First-principles data

formula; space group; functional; result
SrMoF6; R-3; r2SCAN+U; "cell volume (hexagonal axes) 415.0 Å³; number of formula units Z 3; volume per atom 17.29 Å³"
TcIrSi2; Fm-3m; r²SCAN; "cell volume 204.0 Å³; number of atoms in the cell 16"
KSnBi; P6_3mc; r²SCAN; "cell volume 232.4 Å³; number of formula units Z 2"
Sr2CaAu; P4mm; SevenNet-0 (machine-learned potential); "cell volume 150.6 Å³; number of atoms in the cell 4"
zinc-blende ScN; F-43m; AM05; "cell volume 114.1 Å³; number of formula units Z 4"
Sr4PSbCl2; P2/m; PBEsol; cell volume (Z = 1) 250.4 Å³
CaCuSn; P-62m; r2SCAN+D3(BJ); cell volume (Z = 3) 190.4 Å³
Hf4ZrTiS2Se10; P1; HSE06+D3; cell volume (Z = 1) 443.1 Å³
TaTi3C2Si2; Pmm2; PBEsol; cell volume (Z = 1) 108.3 Å³
Rb4H2O2BrCl; Pm; r2SCAN+D3(BJ)-ATM; "cell volume (10 atoms) 247.7 Å³; volume per atom 24.77 Å³"
Li13Ni2N4; P3m1; r²SCAN; "cell volume (19 atoms) 251.2 Å³; volume per atom 13.22 Å³"
Ag; -; SCAN; cell volume (4 atoms) 68.49 Å³
FrSeO2F; P2_1/m; PBEsol; "cell volume 239.0 Å³; number of atoms in the cell 10"
AlGaPAs; I-4m2; r²SCAN; cell volume (16 atoms) 280.5 Å³
SnZn3Se4; I4/mmm; r²SCAN; "cell volume 333.0 Å³; number of formula units Z 2; volume per atom 20.81 Å³"
HfNbC2; C2/c; PET-OMat-S (machine-learned potential); cell volume (Z = 8) 381.5 Å³